- rhombohedral Zn2AlCr3S8 in R-3m, No. 166, absolute temperature 600 K: DFT-r2SCAN median heat-carrier MFP 81 nm, median group speed of heat-conducting phonon modes 3.4 km s⁻¹, τ_median of heat-conducting phonons 21 ps
- rhombohedral butter of arsenic in R-3, No. 148, at a pressure of 6 GPa: r2SCAN+D3(BJ) (remark: without LO-TO splitting) maximum zone-center phonon frequency (no LO-TO splitting) 386 cm-1
- Nb4B3C2 in Cmcm: DFT-r2SCAN bulk elastic modulus 295 GPa
- orthorhombic BaPtInSn2 in Imm2, No. 44, ε_biax = +1.6% in the (001) plane: DFT-PBEsol frequency of the lowest Γ-point optical mode (negative values denote imaginary frequencies) 46.49 cm-1
- monoclinic Y2O3 in C2/m, +1.12% shear strain between [100] and [010]: PET-OMat-S (machine-learned potential) ΔE vs. the undeformed cell 0.491 meV/atom, shear stress 1.017 GPa
- chalcopyrite magnesium germanium diphosphide, C_P center, in the growth environment that most promotes this defect: r2SCAN with HSE06 band edges charge-state +2 formation energy (EF at the VB maximum) 3.67 eV, charge-state +1 formation energy (EF at the VB maximum) 3.73 eV, charge-state 0 formation energy (EF at the VB maximum) 3.06 eV, charge-state -1 formation energy (EF at the VB maximum) 3.42 eV
- triclinic Na3MgRu2O6 in P-1, No. 2: DFT-r2SCAN ⟨μ_spin(Ru)⟩ including induced moments 0.50 μ_B
- tetragonal AgIn5S8 in P-42m, No. 111: r2SCAN+rVV10 root-mean-square displacement of Ag along one axis at 298 K 0.190 Å, root-mean-square displacement of In along one axis at 298 K 0.119 Å, root-mean-square displacement of S along one axis at 298 K 0.124 Å
- orthorhombic CuAsS2 in Pnma, No. 62: r2SCAN+rVV10 cell volume per atom 19 A^3/atom
- Ni5SbAs in P4/mmm: DFT-r2SCAN abs(CQ) for As 42.4 MHz, maximum arsenic nuclear quadrupole resonance (NQR) frequency 21.2 MHz
- tetragonal ordered InAs0.5P0.5 in P-4m2, No. 115, Vac_As center: r2SCAN+rVV10 with HSE06 band edges (remark: further charges may be stable) ZPL position for hole capture by a center of charge -1 0.54 eV, Franck–Condon relaxation energy on hole trapping by the -1 charge state 0.20 eV, mean phonon energy Eph for capture of a hole by the -1 charge state 16 meV, lower limit on the Huang–Rhys factor for hole capture by a center of charge -1 13.0, classical barrier for nonradiative hole capture in charge state -1 0.14 eV, free-to-bound emission peak (radiative hole capture, initial q = -1) 0.34 eV
- δ-GeS2 in I41/acd, Sb on Ge's site: r2SCAN+rVV10 with HSE06 band edges full width at half maximum of the emission band at 300 K for hole capture at charge 0 0.49 eV
- 9R-barium metasilicate, P_Si center, 3b (0 0 0.5), allowed μi giving the lowest defect E_form: r2SCAN with HSE06 band edges defect formation enthalpy with the Fermi energy at midgap 1.22 eV
- Na2CN2 in C2/m, (100) surface, 7.1 Å film: DFT-PBEsol surface energy σ 0.6 J m-2
- monoclinic BaAgInSe3 in P21/m, No. 11, hole carriers: r2SCAN+SOC (remark: The undoped crystal's own electrons and holes change the coefficient by 10 μV/K or more up to 10¹⁸ per cm³ at 900 K, and the second set's often at heavier doping and lower temperature too. Those values hang on the gap, and on giving electrons and holes the same relaxation time. r2SCAN usually makes a gap too narrow. HSE06 gives these bands a gap of 1.30 eV) thermopower at 600 K for a doping level of 1e+18 cm⁻³ 619 μV/K, thermopower at 600 K for a doping level of 1e+19 cm⁻³ 422 μV/K, thermopower at 600 K for a doping level of 1e+20 cm⁻³ 227 μV/K, thermopower at 600 K for a doping level of 1e+21 cm⁻³ 42 μV/K
- tetragonal Ba2ZnN2 in I4/mmm, No. 139: B3LYP theoretical bandgap energy 1.9 eV
- trigonal ZnBe3Se4 in P3m1, No. 156: r2SCAN+rVV10 bulk elastic modulus 76 GPa
- monoclinic Pb2YSbO6 in C2/m, No. 12: DFT-r2SCAN main component Vzz of the EFG tensor at Pb -5.59 ×10²¹ V/m², EFG asymmetry parameter η at the Pb site 0.71, main component Vzz of the EFG tensor at Y -3.62 ×10²¹ V/m², EFG asymmetry parameter η at the Y site 0.71, main component Vzz of the EFG tensor at Sb -4.73 ×10²¹ V/m², EFG asymmetry parameter η at the Sb site 0.18
- cubic ordered Hf0.5Ti0.5Cr2 in F-43m, No. 216, neutral Cr_Ti center, 24 atoms per supercell: DFT-r2SCAN electronic DOS in a window of about ±0.4 eV centered on the Fermi energy 0.643 states/eV per atom
- cubic Ga4BiAs3 in P-43m, No. 215: DFT-HSE06 theoretical bandgap energy 0.3 eV
- rhombohedral Zr37N38 in R-3, No. 148: DFT-r2SCAN E_form -1.9 eV atom⁻¹
- tetragonal W2Mo2GeSi7 in P4mm, No. 99: DFT-PBEsol single-crystal elastic constant C33 512.4 GPa, single-crystal elastic constant C44 201.3 GPa, Poisson's ratio from the Hill-averaged bulk and shear moduli 0.170, longitudinal wave speed cL in a polycrystal 7.433 km s⁻¹, polycrystalline transverse sound velocity 4.689 km s⁻¹, Debye temperature ΘD from the average sound velocity 645.1 K
- cubic Ni7As in Fm-3m, No. 225: DFT-r2SCAN highest magnetic moment on any atom 0.82 μ_B, saturation magnetisation μ_0M_s 0.52 T, modulus of the electron spin polarization P(EF) 49 %, ferromagnetic stabilization energy relative to the lowest competing magnetic order 28 meV per magnetic atom
- hexagonal Gd3Mg3PtGe2 in P-62m, No. 189: DFT-r2SCAN magnitude of the spin contribution to the gadolinium magnetic moment in the presence of SOC 7.10 μ_B